Calculated properties

r²SCAN+U predicts that La4Ni3O10 (I4/mmm) (remark: has imaginary modes) has a most negative vibrational frequency of the lattice of -151 cm⁻¹.

r²SCAN+U predicts that NbVO4 (Cmm2, #35) (remark: has imaginary modes) has a most negative vibrational frequency of the lattice of -56 cm⁻¹, a maximum phonon wavenumber of 800 cm⁻¹ and a frequency of the highest longitudinal optical (LO) mode at the Γ point of 800 cm⁻¹.

r²SCAN+rVV10 predicts that CaAg2GeSe4 (I222, #23) (remark: has imaginary modes) has a most negative vibrational frequency of the lattice of -41 cm⁻¹.

r²SCAN+U gives Sr2CoMoO6 (C2/m, #12) (remark: has imaginary modes) a most negative vibrational frequency of the lattice of -48 cm⁻¹ and a maximum phonon wavenumber of 804 cm⁻¹.

r2SCAN gives AgIr(SO4)2 (C2/m, #12) (remark: has imaginary modes) a most negative vibrational frequency of the lattice of -50 cm⁻¹ and a maximum phonon wavenumber of 1284 cm⁻¹.

r2SCAN predicts that Sn2(PO4)Cl (Ama2, #40) (remark: has imaginary modes) has a most negative vibrational frequency of the lattice of -62 cm⁻¹, a maximum phonon wavenumber of 1117 cm⁻¹ and a frequency of the highest longitudinal optical (LO) mode at the Γ point of 1117 cm⁻¹.

r2SCAN predicts that Ba3SrO4 (Pm-3m) (remark: has imaginary modes) has a most negative vibrational frequency of the lattice of -78 cm⁻¹, a maximum phonon wavenumber of 423 cm⁻¹ and a frequency of the highest longitudinal optical (LO) mode at the Γ point of 423 cm⁻¹.

r²SCAN+U gives K4Fe3F12 (C2/m, #12) (remark: has imaginary modes) a most negative vibrational frequency of the lattice of -201 cm⁻¹, a maximum phonon wavenumber of 585 cm⁻¹ and a frequency of the highest longitudinal optical (LO) mode at the Γ point of 585 cm⁻¹.